Computed values

Compound	Space group	Functional	Result
RbBeAsO4	Pna21	r²SCAN+SOC	VB spin splitting 0.00 meV; conduction-electron spin splitting 0.00 meV
La₂MgS₄	Pnma, No. 62	r²SCAN+SOC	VB spin splitting 0.00 meV; valence-band spin-splitting constant 0.00 eV Å; conduction-electron spin splitting 0.00 meV; conduction-band spin-splitting coefficient α 0.00 eV Å
Ra₂MgAs₂	Ibam, No. 72	r²SCAN+SOC	VB spin splitting 0.00 meV; valence-band spin-splitting constant 0.00 eV Å; conduction-electron spin splitting 0.00 meV; conduction-band spin-splitting coefficient α 0.00 eV Å
LiCuHfSeS2	Cmcm	r²SCAN+SOC	VB spin splitting 0.00 meV; valence-band spin-splitting constant 0.00 eV Å; conduction-electron spin splitting 0.00 meV; conduction-band spin-splitting coefficient α 0.00 eV Å